Computed values

Formula & Space group & System & Theory & Result \\
\hline
Mn3PtS8 & R-3m & - & r2SCAN+rVV10 & E above hull 23 meV per atom; E$_{coh}$ 4.11 eV per atom; crystallographic density D$_x$ 4.51 g/cm³; DFT+SOC formation energy -0.689 eV per atom \\
Zr$_2$RhAl$_3$ & R$\bar{3}$m & - & r²SCAN & first-neighbor distance r(Rh–Al) 2.60 Å; first-neighbor distance r(Zr–Al) 3.01 Å \\
TaNiPtCu & I-4m2 & - & r²SCAN & absorption cross section per particle volume (C$_{abs}$/V) for a small sphere immersed in water, 400 to 700 nm 9.2 μm²/μm³; absorption cross section per particle volume (C$_{abs}$/V) for a small sphere immersed in water, 700 to 1350 nm 4.0 μm²/μm³ \\
NaAgLiSb & P6$_3$mc & under biaxial strain of +0.5% in the (0001) plane & PBEsol0 & V/N 21.5 Å3/atom \\